Simulation summary

Ba2MgPd4Sb3 in P-4m2 by r2SCAN meta-GGA → mean Bader basin volume (Ba) 26.1 Å³, mean Bader basin volume (Mg) 7.8 Å³, mean Bader basin volume (Pd) 24.8 Å³, mean Bader basin volume (Sb) 27.0 Å³
Nb4U4Cs2O23 in Cm, no. 8 by r2SCAN meta-GGA → volume 17.3 Å³ per atom
gallium mononitride (GaN), antisite gallium on the nitrogen sublattice (Ga_N) by HSE06 hybrid DFT (remark: further charges may be stable) → emission width at 300 K (electron capture at charge +2) 0.60 eV
PuMgSr2S5 in Cmc21, no. 36 by r2SCAN meta-GGA → energy above hull 38 meV/atom, cohesive energy 4.63 eV/atom, density 4.56 g/cm³, formation energy with spin-orbit coupling -2.051 eV/atom
monoclinic ZrO2 in P21/c, Al on Zr's site next to Ga on Zr's site by HSE06 hybrid DFT (remark: the host may rearrange around Al_Zr–Ga_Zr(+2)) → net spin moment (charge +2) 2 μB
La2Ir4GaSb3 in P-4m2 by r2SCAN meta-GGA → resistivity times mean free path along worst axis 43.9 ×10⁻¹⁶ Ω m²
Sn2Y2Sr2S in I4/mmm, no. 139 by HSE06 hybrid DFT → computed band gap 0.00 eV
Na2RbPSe4 in P-421c, no. 114 by r²SCAN+rVV10 → electron density of states mass 0.64 m_e, effective density of conduction states at 300 K 1.3e+19 per cm³, distance to the next conduction band 0.88 eV, hole mass 2.0 m_e, hole density of states mass 2.0 m_e, effective density of valence states at 300 K 7e+19 per cm³
thallium monobromide (TlBr) in Cmcm, no. 63, p-type transport by HSE06 + SOC → highest power factor over relaxation time (300 K) 6.1 ×10¹⁰ W/(m K² s), highest power factor over relaxation time (600 K) 21 ×10¹⁰ W/(m K² s), highest power factor over relaxation time (900 K) 44 ×10¹⁰ W/(m K² s)
thallous dihydrogen phosphate (TlH2PO4) in P-1, no. 2 by r2SCAN meta-GGA → energy above hull 0.0 meV/atom, cohesive energy 4.36 eV/atom, density 4.77 g/cm³, formation energy with spin-orbit coupling -1.643 eV/atom [experimental value: TlH2PO4 (monoclinic, P21/c): density 4.726 g/cm³]
C17H12ClNO5 in P-1, no. 2 by r²SCAN+rVV10 → field gradient Vzz (N) -8.29 ×10²¹ V/m², field gradient's asymmetry (N) 0.05, quadrupole coupling size (N) 4.10 MHz, highest NQR line (N) 3.13 MHz, field gradient Vzz (Cl) 35.2 ×10²¹ V/m², field gradient's asymmetry (Cl) 0.15
LaBiOSe2 in P4/nmm, electrons by HSE06 + SOC → highest power factor over relaxation time (300 K) 14 ×10¹⁰ W/(m K² s), highest power factor over relaxation time (600 K) 26 ×10¹⁰ W/(m K² s), highest power factor over relaxation time (900 K) 37 ×10¹⁰ W/(m K² s)
Sn4Ti6Y in R-3m, no. 166, (10-11) slab, film 4.8 angstroms in thickness by r2SCAN meta-GGA → work function 4.05 eV
TiAg2K2S4 in C222, no. 21 by r²SCAN+rVV10 → distance to the next valence band 0.37 eV
TaPrNaKO5 in P4/nmm, no. 129 by r2SCAN meta-GGA → strongest Raman line 121 cm-1, mean electronic permittivity 3.27
a-Te0.43Ge0.4In0.17 by r²SCAN+rVV10 (remark: a learned potential made the glass; this method failed its lab check; its conductivities tend to be low) → Allen-Feldman thermal conductivity at 300 K 0.179 W/(m K), thermal diffusivity at 300 K 0.133 mm²/s
SrRaSiS4 in P21/m, no. 11 by r²SCAN+rVV10 → hole mass (along b) 0.51 m_e, hole mass (at 11° from the normal to the ab plane) 4.9 m_e, hole mass (at 11° from a) 18 m_e
UBi3Tl3S8 in R-3m, no. 166 by r²SCAN+rVV10 → largest spin moment within a sphere 1.92 μB
Ag3AuY4 in P4/mmm, no. 123, neutral interstitial silver (Ag_i), 32-atom simulation cell, with respect to the elemental phases by DFT (PBEsol) (remark: doubtful) → defect formation energy 1.63 eV
LaCN2I in P21/m, no. 11 by r²SCAN+rVV10 → energy of formation -1.26 eV per atom
wurtzite ZnO in P63mc, N on O's site next to a vacancy of Zn by HSE06 hybrid DFT (remark: N_O–v_Zn(+3) can rearrange into a lower defect; N_O–v_Zn can rearrange into a lower defect; the host may rearrange around N_O(+3)) → binding energy (positive if they attract) (Fermi level at the valence band's top) 4.94 eV
GaSc3O in C2/c, no. 15 by DFT (PBEsol) → lowest optical phonon at the zone centre (negative if imaginary) 77.81 cm⁻¹
SnSi2Ge2 in Cm, no. 8, under 1.5 GPa by DFT (PBEsol) → lowest optical phonon at the zone centre (negative if imaginary) 50.29 cm⁻¹
InZn2Sr2 in C2/c, no. 15 by r2SCAN meta-GGA → permittivity at 633 nm (ε1) -11, permittivity at 633 nm (ε2) 13
Mg3Ni2Sn2 in R-3m by r2SCAN meta-GGA → shear modulus 29.7 GPa, Young's modulus 78.9 GPa, Poisson ratio 0.33, density 5.73 g/cm³, hydrostatic bulk modulus 70.8 GPa, universal anisotropy index 0.82
AlPdPt2 in Fmmm, no. 69 by MACE-MPA-0 (machine-learned potential) → bulk modulus 190 GPa
Y6SbO12 in R-3, no. 148 by r2SCAN meta-GGA → density 5.46 g/cm³, energy above competing phases 27 meV/atom, cohesive energy 6.61 eV/atom, states at Fermi level 0.43 per eV per atom
SnCaSr in F-43m, no. 216 by r2SCAN meta-GGA → energy above hull 74 meV/atom, cohesive energy 3.11 eV/atom, density 3.47 g/cm³, formation energy with spin-orbit coupling -0.735 eV/atom
YSb on 3C-SiC(001) by r²SCAN with HSE06 band edges (remark: this method failed its lab check) → electron barrier 0.63 eV, hole barrier 1.59 eV
TaSe3 in P21/m by r²SCAN+rVV10 → elastic constant (C44) 22.8 GPa, elastic constant (C55) 9.1 GPa, elastic constant (C66) 39.6 GPa, elastic constant (C15) -1.4 GPa, elastic constant (C25) -0.4 GPa, elastic constant (C35) 0.5 GPa
silver pyrotungstate (Ag2W2O7) in P-1, no. 2, p-type transport by HSE06 + SOC → Seebeck coefficient at 900 K (doping 1e+18 per cm³) 761 μV/K, Seebeck coefficient at 900 K (doping 1e+19 per cm³) 563 μV/K, Seebeck coefficient at 900 K (doping 1e+20 per cm³) 365 μV/K, Seebeck coefficient at 900 K (doping 1e+21 per cm³) 167 μV/K
CrVO4-type thallic phosphate, electrons as charge carriers by HSE06 + SOC → Seebeck coefficient at 300 K (doping 1e+18 per cm³) -355 μV/K, Seebeck coefficient at 300 K (doping 1e+19 per cm³) -170 μV/K, Seebeck coefficient at 300 K (doping 1e+20 per cm³) -49 μV/K